DFT results

Compound; Symmetry; System; measured; Theory; Remark; Result
Mo3B2; P4/mbm; -; density = 9.07 g/cm³ (tetragonal, theoretical density); r2SCAN meta-GGA; -; "density 9.04 g/cm³; energy above competing phases 19 meV/atom; cohesive energy 6.24 eV/atom; states at Fermi level 0.47 per eV per atom"
Zn₂Hg₃SSe₄; R3m, no. 160; -; -; MACE-MPA-0 (machine-learned potential); -; "shear modulus (Hill average) 14.60 GPa; Young's modulus (Hill average) 39.48 GPa; elastic constant C11 65.03 GPa; elastic constant C12 32.20 GPa; elastic constant C13 30.33 GPa; elastic constant C33 87.27 GPa"
V₂MoFe; Fm-3m, no. 225; (110) facet, top layer V₂MoFe, then V₂MoFe; -; r2SCAN meta-GGA; -; "moment within spheres of topmost atoms (V) 1.61 μB; moment within spheres of topmost atoms (Mo) 0.80 μB; moment within spheres of topmost atoms (Fe) 2.78 μB"
Ca2P2S6; P21/c; (010) surface, ending in half a plane of S over half a plane of S and CaP, from the bulk band edges; -; r2SCAN meta-GGA; -; surface electron affinity 3.09 eV
Mg₆ZnCoO₈; P4/mmm, no. 123; -; -; r2SCAN+U; without LO-TO splitting; highest zone-center phonon 625 cm-1
Fe₂Co₂Al₇; C2/m, no. 12; -; -; r2SCAN meta-GGA; -; "magnetisation 0.40 T; spin polarisation at Fermi level 22 %"
CuFe₃(PO₄)₄; Pm, no. 6; -; -; r2SCAN+U; -; electron effective mass 1.40 m_e
Sr2LaNpO6; P21/c; -; -; r2SCAN meta-GGA; -; "nearest neighbours (Np–O) 2.12 Å; nearest neighbours (La–O) 2.40 Å; nearest neighbours (Sr–O) 2.48 Å"
SrNiPd₂Ga₄; R-3m, no. 166; -; -; r2SCAN meta-GGA; -; "electrons per atom (filled shells, Ni 3d) 8.9; band centre from the Fermi level (filled shells, Ni 3d) -1.99 eV; electrons per atom (filled shells, Pd 4d) 9.3; band centre from the Fermi level (filled shells, Pd 4d) -3.74 eV; electrons per atom (filled shells, Ga 4s) 1.2; band centre from the Fermi level (filled shells, Ga 4s) -6.67 eV"
hafnium pyroarsenate; C2/c, no. 15; -; -; r2SCAN meta-GGA; -; "mean Bader basin volume (Hf) 9.9 Å³; mean Bader basin volume (As) 7.5 Å³; mean Bader basin volume (O) 16.5 Å³"
MoGeSi; I4mm; -; -; HISS; -; lowest optical phonon at the zone centre (negative if imaginary) 205.8 cm⁻¹
ordered SrMg₀.₅Zn₁.₅; Fmmm, no. 69; -; -; r2SCAN meta-GGA; -; "field gradient Vzz (Mg) 1.80 ×10²¹ V/m²; field gradient's asymmetry (Mg) 0.05; quadrupole coupling size (Mg) 8.68 MHz; highest NQR line (Mg) 2.60 MHz"
Er₃Os; Pnma, no. 62; -; -; r2SCAN meta-GGA; -; "elastic constant (C11) 115 GPa; elastic constant (C12) 56.0 GPa; elastic constant (C13) 61.1 GPa; elastic constant (C22) 116 GPa; elastic constant (C23) 44.8 GPa; elastic constant (C33) 107 GPa"
CsYCdCl₆; P312, no. 149; -; -; r2SCAN+rVV10; -; formation energy -2.21 eV/atom
AgB₄O₆F; C2, no. 5; -; -; r2SCAN meta-GGA; -; elastic constant (C46) 1.5 GPa
K₃AsP₂; C2/c, no. 15; +0.8% uniaxial strain parallel to [100]; -; HSE06 hybrid DFT; -; electron effective mass 2.11 m_e